DFT results

## Ag2 Hg1 S4 Si1 in I-42m
r2SCAN meta-GGA results
me*: 0.21 m_e

## Ir1 La2 Pt1 in P-3m1, 193Ir Mössbauer spectroscopy
r2SCAN meta-GGA results
isomeric shift of iridium referred to Ir metal: 2.36 mm/s

## Al2 Sb4 Sn1 Zn1 in I-42m
PET-OMAD-S (machine-learned potential) results
formation energy per atom: -0.07 eV per atom

## SnGe3O4 in P1
DD-r²SCANH results
calculated direct band gap: 3.319 eV

## C4H4N6Te5 in P2_1/c
HSE06+D3 results
calculated direct band gap: 1.279 eV
directionally averaged hole effective mass (harmonic mean): 2.473 m_e

## Te1 V1 in P6_3/mmc
r²SCAN+rVV10 results
mass density: 6.45 g cm⁻³
energy above the convex hull of competing phases: 63 meV/atom
cohesive energy of the solid: 4.26 eV per atom

## As1 Ba1 Bi1 O5 in P-1
r2SCAN meta-GGA results
As–O nearest-neighbor distance: 1.67 angstrom
Bi–O nearest-neighbor distance: 2.08 angstrom
Ba–O nearest-neighbor distance: 2.67 angstrom

## NbPO5 in P4/nmm, on the lattice of NbAsO5
RS-DDH results
calculated direct band gap: 5.742 eV

## Se4 Sn1 Te1 in C2/m, T/K = 300
r²SCAN+rVV10 results
v_median of heat carriers along the axis of largest κ: 1.8 km/s
median phonon lifetime (heat-carrying modes, κ_max direction): 14 ps

## Br6 Li2 Po1 in P-31m
r²SCAN shifted to the HSE06 gap+SOC results
calculated E_onset − Eg: 0.00 eV
direct-transition absorption onset at α = 10 × 10⁴ cm⁻¹: 2.47 eV
α at 589 nm (direct transitions only): 0.00 per μm
ideal solar cell efficiency η (thickness L = 0.5 μm, direct absorption): 17.8 %

## TaRu5CoAl5 in I-4m2
r2SCAN meta-GGA results
density of electronic states g(E) within roughly 0.4 eV on either side of the Fermi level: 0.520 states/eV per atom

## Pa1 Sc2 Se6 Tl2 in C2/m
r²SCAN+rVV10 results
Sc–Se nearest-neighbor distance: 2.73 angstrom
Pa–Se nearest-neighbor distance: 2.84 angstrom
Tl–Se nearest-neighbor distance: 3.25 angstrom

## Pt3 Sn1 Sr2 in R-3m
r2SCAN meta-GGA results
calculated electronic band gap Eg with SOC included: 0.00 eV

## Ag2 O4 Ru1 in Pnma
HSE06 hybrid DFT results
calculated smallest direct band-gap energy Eg,dir: 1.77 eV

## Ga4 Hf2 Zr1 in I4/mmm
r2SCAN meta-GGA results
imaginary part of the interband dielectric function at 3 eV: 18
imaginary part of the interband dielectric function at 5 eV: 10

## Ga2 Ir1 in C2/m
DFT-LDA results
remark: doubtful: it includes the strain energy of another functional's geometry
formation energy per atom: -0.39 eV per atom